DFT results

CuP2 [P2_1/c]; BLYP; formation energy from the elements: -0.11 eV/atom [expt.: formation enthalpy -121 kJ/mol (298 K)]
Sc4InAlN6 [Amm2]; r2SCAN+rVV10; computed minimum direct energy gap: 1.142 eV
SrMnSeO6 [P312], at 300 K; r2SCAN+U; 50% quantile of the κL-weighted phonon frequency distribution: 88 1/cm; 90% quantile of the κL-weighted phonon frequency distribution: 307 1/cm
Ti4ZnGaN2 [P-6m2]; DFT (r2SCAN); ρ × λ (worst axis): 28.0 ×10⁻¹⁶ Ω m²